Calculated properties

Ac2AgOsO8 (P-1)
functional: DFT-r2SCAN
real relative permittivity (n² − k²) at 633 nm: 9.4
absorptive part ε2 of the complex permittivity for 633 nm light: 7.2

Sc2TiAl9 (No. 123)
functional: DFT-r2SCAN
atomic volume: 16.5 Å^3/atom

amorphous La53Ti33Si14 oxide
functional: r2SCAN+rVV10
remark: a learned potential made the glass; this method failed its lab check; its conductivities tend to be low
Allen-Feldman thermal conductivity at 600 K: 0.839 W/(m K)

Sr3Ag5In6 (No. 59)
functional: DFT-r2SCAN
density of states at the Fermi level: 0.39 per eV per atom

SrAgO2 (No. 12), +2.4% uniaxial strain parallel to [001]
functional: DFT-HSE06
computed band gap: 1.53 eV

NbPt2 (Immm)
functional: DFT-r2SCAN
elastic stiffness constant C11: 421 GPa
elastic stiffness constant C12: 223 GPa
elastic stiffness constant C13: 125 GPa
elastic stiffness constant C22: 382 GPa
elastic stiffness constant C23: 226 GPa
elastic stiffness constant C33: 434 GPa

MgIr3 (No. 44), -2.25% equibiaxial strain in (001), other strain components zero
functional: WC
electronic density of states near the Fermi level (within about 0.2 eV): 0.439 states/eV per atom
avg. Fermi velocity vF: 5.859 10⁵ m/s

K4Nb2Si8O23 (No. 2)
functional: DFT-HSE06
high-frequency dielectric constant: 2.56
optical refractive index: 1.60
optical anisotropy Δn: 0.023
electronic zero-frequency reflectivity R(0): 0.053
electronic polarisability: 43.7 Å³ per formula unit

Ta2FeRu (No. 225)
functional: DFT-r2SCAN
density of states at the Fermi level with spin-orbit coupling: 0.56 per eV per atom
atomisation energy per atom including spin-orbit effects: 6.67 eV/atom

HfPd5Ag2 (No. 139)
functional: DFT-r2SCAN
density of states at the Fermi level with spin-orbit coupling: 0.32 per eV per atom

SiAs2 (No. 62)
functional: r2SCAN+rVV10 shifted to the HSE06 gap
long-wavelength limit of the optical refractive index n∞: 3.32
high-frequency dielectric constant: 11.0
589 nm refractive index: 3.71
double refraction at long wavelengths: 0.235
birefringence Δn at 589 nm: 0.524
optical absorption edge at 1 μm⁻¹ (direct transitions only): 1.29 eV

Cd3SeS2 (No. 43), Co_Cd center, Wyckoff site 16b, x = 0.01, y = 0.08, z = 0.5
functional: r2SCAN+rVV10 with HSE06 band edges
remark: further charges may be stable
number of singly occupied orbitals in the +1 charge state: 4
number of singly occupied orbitals in the 0 charge state: 3

BeSiN2(100) (Pna21)/TiO2(100) (P42/mnm) junction
functional: r2SCAN+rVV10 with HSE06 band edges
Ev(BeSiN2) - Ev(TiO2): 0.363 eV
Ec(BeSiN2) - Ec(TiO2): 3.49 eV

Sc6SnGe2S3 (No. 12)
functional: DFT-HSE06
computed band gap including spin-orbit coupling: 0.00 eV

amorphous Al2O3, Ir on Al's site
functional: DFT-HSE06
remark: this method missed its lab check; a learned potential made the glass; often inside a band
site-to-site standard deviation of the vertical transition level (+1 → +2) relative to the valence band maximum: 0.24 eV
site-to-site standard deviation of the vertical transition level (0 → -1) relative to the valence band maximum: 0.55 eV
site-to-site standard deviation of the vertical transition level (-1 → -2) relative to the valence band maximum: 0.24 eV

LiRhSe2 (No. 164)
functional: rVV10
remark: doubtful: the k-mesh, or the interpolation on it, may be too coarse
589 nm refractive index: 3.610
absorption index k at 193 nm: 1.577